Computed values

| compound | symmetry | functional | result |
|---|---|---|---|
| CsF2 | I4/mmm | WC | unit cell volume 123.4 Å³; number of atoms in the cell 6; volume per atom 20.56 Å³ |
| As4Te4SeS | P2/m | HSE06+D3(BJ) | unit cell volume 241.0 Å³; number of formula units Z 1 |